Calculated properties

In$_2$TaNbO$_8$ [#3] (-0.75% biaxial strain in the (010) plane) was studied in r2SCAN, where its volume equals 12.0 Å³ per atom.
Within SevenNet-l3i5 (machine-learned potential), CaZn$_2$O$_3$ [#71] is found to have a volume of 12.0 Å³ per atom.
Within PBEsol, TaW$_4$V$_4$ [#139] is found to have a volume of 14.6 Å³ per atom.
Sc$_5$Sb$_4$Te [#71] was studied in r²SCAN+rVV10, where its volume equals 25.1 Å³ per atom.